Computed values

Within r²SCAN, Ta₂W₃ (P4/mmm) is found to have an elastic stiffness constant C11 of 426 GPa, an elastic stiffness constant C12 of 197 GPa, an elastic stiffness constant C13 of 190 GPa, an elastic stiffness constant C33 of 434 GPa, an elastic stiffness constant C44 of 90.5 GPa and an elastic stiffness constant C66 of 85.6 GPa.
Ag₈Sn₃ (C2/m) was studied in r²SCAN, where its shortest Ag–Sn bond length equals 2.91 Å and its distance between nearest silver atoms equals 2.95 Å.
C₁₅H₁₁N₃O₆ (P-1) was studied in r2SCAN+rVV10 shifted to the HSE06 gap, where its 589 nm refractive index along an indicatrix axis inclined at 27° to a equals 1.59, its refractive index at 589 nm in a direction 26° from the b axis equals 1.89 and its index of refraction at 589 nm for light polarized 30° from the c-axis equals 1.99.
Within r²SCAN, AlCuF₆ (R-3) is found to have a Cu root mean square displacement (1D RMSD) at 298 K of 0.062 Å, an Al root mean square displacement (1D RMSD) at 298 K of 0.065 Å and a F root mean square displacement (1D RMSD) at 298 K of 0.088 Å.
Within r²SCAN, Pt₃Rh₅ (P4/mmm) is found to have a Rh 4d contribution to N(EF) in states per eV per Rh atom of 1.61 and a Pt 5d contribution to N(EF) in states per eV per Pt atom of 1.00.
a-Ta₁₈.₃Nb₅.₁Bi₃.₃Ge₃.₃O₇₀ was studied in r²SCAN (remark: a learned potential made the glass), where its dielectric constant κ (static) equals 18.710.
Sn (Pm-3m) was studied in r²SCAN, where its elastic stiffness constant C11 equals 121 GPa, its elastic stiffness constant C12 equals 19.5 GPa and its elastic stiffness constant C44 equals 5.6 GPa.
Cr₅Se₈Zn (F-43m) was studied in r²SCAN, where its Zn root mean square displacement (1D RMSD) at 298 K equals 0.108 Å, its Cr root mean square displacement (1D RMSD) at 298 K equals 0.097 Å and its Se root mean square displacement (1D RMSD) at 298 K equals 0.101 Å.